DFT results

According to r2SCAN + spin-orbit coupling, MnH2Br6 [No. 15] has a magnetization due to electron spin of 0.15 T. According to r2SCAN+rVV10, the mercury rhenium fluoride HgReF6 [No. 2] has a Hg spin moment magnitude (with SOC) of 0.22 μB, a Re spin moment magnitude (with SOC) of 0.68 μB and a net spin moment with SOC of 0.95 μB per formula unit. According to r2SCAN, Ti5Si2C3 (10-11) [No. 166] (Ti termination above C, Si, Ti and Ti and, on the other side, Si termination above Ti, Ti, C, C and Ti) has an averaged surface energy E_surf of 2.33 J/m2 and a mean tensile surface stress averaged over in-plane directions of 2.0 N/m. At the r2SCAN level, Zr4Ir3Pd intermetallic [No. 6] shows a minimum zirconium–iridium bond distance d_min of 2.63 Å and a minimum zirconium–palladium bond distance d_min of 2.73 Å. At the r2SCAN+rVV10 with HSE06 band edges level, Pm-3m ScAl3(100) on P42/mnm MgH2(100) (remark: this method failed a lab check: a barrier's change between two metals on one substrate) shows an n-SBH of 1.38 eV and a p-SBH of 3.50 eV. According to PBEsol+DMFT, Fe4CoGa5 intermetallic [No. 123] has a largest screened d-shell local moment in the paramagnetic phase of 0.711 μB, a largest instantaneous d-shell moment m_inst of 1.816 μB and a mass enhancement factor of 1.799. At the r2SCAN+U level, the calcium scandium chromium oxide Ca2ScCrO6 [No. 14] shows an effective mass of holes in the b direction of 2.7 m_e, a hole mass 20° off the ab-plane normal of 2.8 m_e and a mh* (20° from a) of 4.7 m_e. At the r2SCAN+rVV10 level, LaBrClF [No. 160] shows a minimum lanthanum–fluorine bond distance d_min of 2.42 Å, a minimum chlorine–fluorine bond distance d_min of 2.98 Å and a minimum lanthanum–bromine bond distance d_min of 3.13 Å.